Calculated properties

compound; space group; theory; conduction spin splitting coefficient α [eV Å]
Lu(BH4)3; Fm-3c, cubic; r²SCAN + SOC; 0.00